First-principles data

trigonal CrSe2 (chromium diselenide) (space group No. 164)
functional: rev-vdW-DF2
remark: the magnetic order is undecided
total spin moment: 2.20 μB/formula unit

cubic ScHfRhCo intermetallic (space group No. 216)
functional: r2SCAN+SOC
M_tot: 1.04 μB per formula unit

FeNiGe4 (space group Cmmm)
functional: DFT-r2SCAN
remark: another spin order may be lower
magnetic moment: 0.94 μB/formula unit

Ni3Nb2O8 (space group C2/c)
functional: PBE+U
net magnetisation per formula unit: 0.00 Bohr magnetons

rhombohedral copper zinc sulfide (CuZnS2) (space group No. 160)
functional: DFT-r2SCAN
magnetic moment per formula unit: 0.00 μB

orthorhombic scandium zinc nitride (Sc3ZnN) (space group No. 63)
functional: DFT-r2SCAN
net magnetic moment: 0.78 μB/formula unit

monoclinic Ge2Mn3O8 (space group No. 14)
functional: DFT-r2SCAN
remark: another spin order may be lower
M_tot: 13.0 μB per formula unit

Sr2YCu3O7 (space group Pmmm)
functional: DFT-r2SCAN
total magnetic moment: 0.00 μB per formula unit

In2(CN2)3 (space group R-3c)
functional: DFT-HSE06
total magnetic moment: 0.00 μB/formula unit

tetragonal TiFe2Zn intermetallic (space group No. 123)
functional: DFT-HSE06
remark: doubtful
net moment: 3.34 μB/formula unit

monoclinic molybdenum rhenium silicide (Mo3ReSi8) (space group No. 12)
functional: DFT-r2SCAN
magnetic moment: 0.00 μB per formula unit

W4O5(PO4)4 (space group P1)
functional: r2SCAN+U
total spin moment per formula unit: 2.00 μB

rhombohedral Hf3Co4Al intermetallic (space group No. 166)
functional: DFT-HSE06
remark: another spin order may be lower
net magnetisation per formula unit: 3.17 Bohr magnetons

trigonal Sn2Se3 (tin sesquiselenide) (space group No. 164)
functional: r2SCAN+rVV10
total spin moment: 0.00 μB/formula unit

cubic LaRh3 intermetallic (space group No. 221)
functional: DFT-r2SCAN
total magnetic moment: 0.00 μB/formula unit

trigonal strontium iridium rhodium oxide (SrIrRhO6) (space group No. 149)
functional: DFT-r2SCAN
remark: other calculations of this phase find no net moment
net moment per formula unit: 2.04 μB